Calculated properties

Na2Rb2Se [R-3m] by anisotropic Eliashberg theory in r2SCAN → superconducting temperature by anisotropic Eliashberg theory in r2SCAN 0.0 K
Nb2Si [I4/mcm] by anisotropic Eliashberg theory in r2SCAN → superconducting temperature by anisotropic Eliashberg theory in r2SCAN 0.4 K
Ga12Ho4Ni [Im-3m] by anisotropic Eliashberg theory in r2SCAN → superconducting temperature by anisotropic Eliashberg theory in r2SCAN 0.0 K
Hf5N6Nb [C2/m] by anisotropic Eliashberg theory in r2SCAN → superconducting temperature by anisotropic Eliashberg theory in r2SCAN 13.1 K